Calculated properties

compound; space group; method; result; experiment
TiN; -; PBEsol+DMFT; γ 2.328 mJ/(mol K²); Sommerfeld coefficient = 2.5 mJ/(mol K²) (low-temperature specific heat)
AgZn6Ga5; Pmmm; r2SCAN; "energy above hull (E_hull) 90 meV per atom; energy of cohesion 2.08 eV/atom; DOS at the Fermi level 0.25 per eV per atom; unenhanced Sommerfeld coefficient γ 7.2 mJ/(mol K²); theoretical density 7.05 g cm⁻³"; -
UMoC2; Pnma; PBEsol, quasi-harmonic to first order, at constant pressure, with the electrons' part, if any; heat capacity at constant pressure at 300 K by PBEsol 79.6 J/(mol K); -
Hf2SiAsTe2; P-4m2; r2SCAN+rVV10; "energy above hull (E_hull) 40 meV per atom; energy of cohesion 5.22 eV/atom; DOS at the Fermi level 0.21 per eV per atom; unenhanced Sommerfeld coefficient γ 2.94 mJ/(mol K²); theoretical density 8.63 g cm⁻³; formation energy with SOC -0.841 eV/atom"; -